Computed values

## tetragonal Ge1 Mn2 Ni3 [I4/mmm]
r2SCAN results
unit-cell volume (Z = 4): 292.1 Å³

## Y8MgSc18N27 [P-3m1]
r2SCANh results
unit-cell volume (Z = 1): 663.1 Å³
volume per atom: 12.28 Å³

## MgAl2 [P-3m1]
SevenNet-l3i5 (machine-learned potential) results
unit-cell volume: 55.67 Å³
number of atoms in the cell: 3

## tetragonal Ba1 Ga2 [I4_1/amd]
r2SCAN-L results
unit-cell volume: 342.2 Å³
number of formula units Z: 4

## trigonal Al3 Cu1 Ni1 [P3m1]
PET-OMat-S (machine-learned potential) results
unit-cell volume (5 atoms): 71.24 Å³
volume per atom: 14.25 Å³

## orthorhombic As1 Nd1 Te1 [Pnma]
r2SCAN+rVV10 results
unit-cell volume (12 atoms): 324.1 Å³

## hexagonal Er1 Li1 S2 [P6_3mc]
r2SCAN results
unit-cell volume: 160.6 Å³
number of formula units Z: 2

## tetragonal N1 Ru1 Ta1 [P4/nmm]
PBEsol results
unit-cell volume (Z = 2): 70.75 Å³
volume per atom: 11.79 Å³